Calculated properties

compound; symmetry; system; theory; electronic heat capacity coefficient γ [mJ/(mol K²)]
AgNiPt2(110) surface; No. 123; slab thickness = 5.8 Å; PBEsol+DMFT; 29.860
Co2SrSb2(101) surface; No. 139; slab thickness = 12.0 Å; PBEsol+DMFT; 51.70
FeTa5(110) surface; No. 123; slab thickness = 9.0 Å; PBEsol+DMFT; 24.804
zinc blende cobalt mononitride (CoN); -; -1.5% uniaxial strain parallel to [110]; PBEsol+DMFT; 5.114
NiPdSb; No. 216; same cell size and shape as AuNiSb; PBEsol+DMFT; 6.108
AuPd4Sc(100) surface; No. 65; slab thickness = 4.0 Å; PBEsol+DMFT; 6.846
CuTiY; No. 129; -; PBEsol+DMFT; 5.919
Ni7Au; No. 225; -; PBEsol+DMFT; 183.68